Q: What does DFT-r2SCAN give for CsCl-type AuLi?
A: The crystal density is 11.44 g/cm³, the decomposition energy ΔE_d (compound minus competing phases) is -32 meV atom⁻¹, the atomisation energy per atom is 3.03 eV atom⁻¹ and the DOS at the Fermi level is 0.22 per eV per atom.

Q: What does r2SCAN+U give for CrV2O4(O2) (Pc)?
A: The max. atomic moment is 2.34 μB, the saturation magnetization is 0.00 T and the E(lowest non-FM order) − E(FM) is -14 meV per magnetic atom.

Task: estimate the r2SCAN+rVV10, from the optical spectrum result for hexagonal PtBaSb (P-6m2, #187).
Answer: intraband plasma energy ħω_p 4.31 eV

Task: estimate the DFT-HSE06 result for orthorhombic CuNa2P (Cmcm, #63).
Answer: calculated direct gap E_g^dir 1.49 eV

Task: estimate the PBE+D3(BJ) result for a sheet of WMoTe4 (Cm) (1 layer).
Answer: energy of cleavage 0.6 J/m²

Q: What does PBE+D3(BJ) give for tetragonal SnF4 (I4/mmm, #139)?
A: The calculated minimum direct energy gap is 3.348 eV.

Task: estimate the DFT-r2SCAN result for monoclinic Co2AsO4Cl (P21/m, #11).
Answer: calculated direct gap E_g^dir 1.49 eV

Q: What does PET-OMAD-S (machine-learned potential) give for tetragonal Cu2CaSi2 (I4/mmm, #139) (remark: without LO-TO splitting)?
A: The maximum zone-center phonon frequency (no LO-TO splitting) is 433 1/cm.

Q: What does r2SCAN+D4 give for monoclinic HTeOF5 (P21, #4)?
A: The magnetic moment is 0.0 Bohr magnetons per atom.

Task: estimate the DFT-r2SCAN result for the (11-20) surface of Th3O4NF (P3m1).
Answer: surface ionization potential (same functional as the slab calculation) 3.93 eV and surface χ (same functional as the slab calculation) 0.40 eV

Q: What does PBE+D3(BJ) give for an ultrathin sheet of rhombohedral ordered In0.5Ga0.5S0.5Se0.5 (R3m, #160) (layer count 2)?
A: The energy of cleavage is 0.3 J/m².

Q: What does DFT-HSE06 give for orthorhombic Ba2OICl (Ima2, #46)?
A: The calculated direct gap E_g^dir is 4.59 eV.

Q: What does DFT (LDA) give for WTiC (Cmmm) (on the lattice of HfTiC)?
A: The calculated E_g is 0.0 eV.

Q: What does r2SCAN+rVV10 fit to orders, Monte Carlo give for tetragonal Co5Se4I2 (P-4m2, #115) (transition: Néel)?
A: The Néel point from a spin-model fit to magnetic orders is 232 K.

Task: estimate the GFN1-xTB (tight binding) result for fluorite-type CoSi2.
Answer: lowest zone-center optical phonon frequency (negative if imaginary) 308.6 1/cm

Task: estimate the DFT-r2SCAN result for trigonal Sc2NaBF2 (P-3m1, #164).
Answer: crystal density 3.21 g/cm³ and atomisation energy per atom 4.83 eV atom⁻¹